| Formula | Space group | Functional | Result |
|---|---|---|---|
| KFePdF6 | P312, no. 149 | r²SCAN+U | density-of-states mass of conduction electrons 14 m₀; effective density of states in the conduction band at 300 K 1.3e+21 cm^-3; energy offset of the next same-spin conduction band 0.03 eV; exchange splitting between the conduction band minima of the two spin channels 0.27 eV; hole effective mass mp* 17 m₀; density of states effective mass of holes 13 m₀ |
| TiSiC2 | P3m1, no. 156 | PET-OMAD-S (machine-learned potential) | volume 11.6 Å³/atom |